At the r2SCAN+U level, CrSnGeO6 (P42nm) shows an effective density of valence states at 300 K of 9.6e+19 per cm³, a distance to the next valence band of its spin of 0.00 eV and a distance to the valence top of the other spin of 0.22 eV.
According to DFT-r2SCAN, HfIn2CaO6 (No. 146) has a volume of 13.1 Å³/atom.